Computed values

When Liᵢ in zinc-blende boron phosphide is calculated with HSE06, the trap level E_t − E_v (+/0) is 1.91 eV and the trap depth E_c − E_t (+/0) is 0.06 eV.
We ran r²SCAN on Th3In5 (space group Cmcm) and found that its stiffness coefficient c11 is 127 GPa, its stiffness coefficient c12 is 53.2 GPa, its stiffness coefficient c13 is 50.6 GPa, its stiffness coefficient c22 is 127 GPa, its stiffness coefficient c23 is 54.3 GPa and its stiffness coefficient c33 is 132 GPa.